Crystal	Symmetry	System	Functional	Remark	Result
Ca2Mn(BO3)2	C2/m	-	r2SCAN+U	-	max. atomic-sphere spin moment m_s 4.23 Bohr magnetons
mercury phosphide HgP2	P-3m1	-	r2SCAN+rVV10 shifted to the HSE06 gap	-	n_o(589 nm) 3.52; index of refraction for c-polarized light (589 nm) 3.18
Cu6GaO8Br	Fm-3m	-	r²SCAN	-	formation energy per atom -0.93 eV atom⁻¹
rubidium potassium gold phosphide RbK4AuP2	R-3m	-	HSE03	-	atomic volume 31.2 A^3/atom
CuTiPS5	P-1	-	HSE06, without spin-orbit coupling	-	theoretical bandgap of the photodiode absorber 1.43 eV
zirconium titanium oxide Zr2TiO6	P42/mnm	-	r²SCAN	-	shear modulus of elasticity 104 GPa; Young's modulus 270 GPa; Poisson's coefficient ν 0.29; density 5.01 g/cm^3; bulk modulus −V(∂P/∂V) 216 GPa; universal anisotropy factor A_U 1.6
Al(001) contact on Si(001) with interfacial Si replaced by C	-	1.69×10¹⁴ per cm²	HSE06	the contact is strongly strained; an idealized interface; the same calculation in r2SCAN failed its lab check	relative energy when substituting for Si in the bulk-like region of Si (main interface site = 0) 1.19 eV; site energy when replacing a host atom in the third silicon atomic layer, with the main interface site taken as zero 1.02 eV; E(Si site, 1st atomic layer of Si) − E(main interface site) 0.00 eV
indium hafnium oxide In2HfO5	Pnma	at 300 K	r²SCAN	-	phonon frequency at which cumulative κ_lat reaches 50% of the total 48 cm^-1; phonon frequency at which cumulative κ_lat reaches 90% of the total 290 cm^-1
AlB2PAs2	Imm2	(100) surface, 5.3 Å film	WC	-	work function φ 5.33 eV
La2O2(SeO3)	Pc	-	r²SCAN	-	Bader partial charge averaged over La sites 2.15 e; Bader partial charge averaged over Se sites 2.03 e; Bader partial charge averaged over O sites -1.27 e
ordered FeGa0.25Al0.75	Pmmm	-	r²SCAN	-	C44 170 GPa; C55 93.7 GPa; C66 93.7 GPa
Si2Te	Cmcm	-	vdW-DF-cx	-	monolayer ionization potential 4.095 eV; net magnetic moment per unit area of a freestanding monolayer 0 μB per nm²; theoretical bulk-to-monolayer band-gap widening 0.00 eV; vacuum-level shift from one side of a freestanding layer to the other 0.00 eV
beryllium mercury manganese selenide BeHgMnSe3	Imm2	on the lattice of BeHgCdSe3	r2SCAN+rVV10	-	total magnetic moment per atom 0.83 Bohr magnetons per atom
(10-13) ordered Sr0.5Ca0.5AuAs surface	P-3m1	-	r2SCAN+rVV10	-	surface energy σ 0.95 J/m2
YHSe2	P21/m	2D sheet, 2 layers	HSE06+D3	-	valence band maximum below the vacuum level 6.57 eV
Ta-Ni-Cu compound Ta4Ni9Cu3	Pmm2	-	r²SCAN	-	DOS(E_F) (with SOC) 0.44 per eV per atom; binding energy per atom relative to free atoms (SOC included) 5.42 eV atom⁻¹
barium palladium indium antimonide BaPd2InSb	P4/nmm	-	r²SCAN	-	modulus of the indium nuclear quadrupole coupling e²Qq/h 57.1 MHz; position of the highest-frequency peak in the indium NQR spectrum 9.52 MHz; electric field gradient V_zz at Sb 5.78 ×10²¹ V/m²; quadrupole asymmetry parameter for antimony 0.00; modulus of the antimony nuclear quadrupole coupling e²Qq/h 75.8 MHz; position of the highest-frequency peak in the antimony NQR spectrum 22.8 MHz
yttrium molybdenum oxide Y6MoO12	R-3	point defect Mo_i	HSE06	-	spectral width of the emission at T = 300 K (e⁻ capture, initial q = +6) 0.71 eV
MgGaVO4	P4122	-	r2SCAN+U	-	B/G 2.04; longitudinal sound velocity v_L 8.15 km/s; transverse sound velocity 4.43 km/s; mean sound velocity v_m 4.95 km/s; Debye temp. 677 K; κ_L,min 2.0 W/(m K)
tetragonal Y2BiO2(001)/cubic SrTiO3(100) interface	-	-	r2SCAN+rVV10	this method failed a lab check: work of separation	work of separation 3.01 J/m2
YMnCrO5	P21/c	-	r2SCAN+U	-	distance to the convex hull 32 meV/atom; density 5.21 g/cm^3
NaBiMoO4(SO4)	I-4	-	r²SCAN	-	VB1–VB2 splitting 0.23 eV
Ag2MnGeSe4	Pmn21	-	r2SCAN+rVV10	-	shortest Ge–Se bond length 2.36 Å; shortest Mn–Se bond length 2.50 Å; shortest Ag–Se bond length 2.59 Å
NdPtGa	Pnma	(001) surface, ending in Ga over Pt	r²SCAN	-	work function φ 4.06 eV
FeSbO4	I-4m2	121Sb Mössbauer effect	r²SCAN	-	Sb IS vs. InSb 8.19 mm/s; nuclear quadrupole coupling constant of antimony 5.39 mm/s; electric field gradient V_zz at Sb -12.3 ×10²¹ V/m²; quadrupole asymmetry parameter for antimony 0.00
C4H6AgN3O3S	P-1	-	r2SCAN+rVV10	-	theoretical smallest direct gap 2.92 eV
LiSb3O4I2	Amm2	-	PBEsol+D3	-	theoretical E_gap 1.36 eV
cubic Cu3Au(100) on top of spinel MgIn2S4(100)	-	-	r2SCAN+rVV10 with HSE06 band edges	this method failed a lab check: a barrier's change between two metals on one substrate	Φ_Bn 0.388 eV; Φ_Bp 2.34 eV
Sc-Mg-Ag compound Sc4Mg3Ag	P4/mmm	-	r²SCAN	-	electric field gradient V_zz at Ag -3.28 ×10²¹ V/m²; quadrupole asymmetry parameter for silver 0.00
ScMnGe	P-62m	-	r²SCAN	-	electronic density of states at the Fermi level N(E_F) 0.61 per eV per atom
CuGe2P3	Cc	conduction electrons	r2SCAN with spin–orbit coupling	The undoped crystal's own electrons and holes change the coefficient by 10 μV/K or more up to 10¹⁸ per cm³ at 300 K, up to 10¹⁹ at 600 K and up to 10²⁰ at 900 K, and the second set's often at heavier doping and lower temperature too. Those values hang on the gap, and on giving electrons and holes the same relaxation time. r2SCAN usually makes a gap too narrow. HSE06 gives these bands a gap of 0.64 eV	maximum power factor per unit relaxation time (PF/τ) at 300 K 10 ×10¹⁰ W/(m K² s); maximum power factor per unit relaxation time (PF/τ) at 600 K 40 ×10¹⁰ W/(m K² s); maximum power factor per unit relaxation time (PF/τ) at 900 K 76 ×10¹⁰ W/(m K² s)
BaNiPtInGe	P4/nmm	-	r²SCAN	-	theoretical E_gap 0.00 eV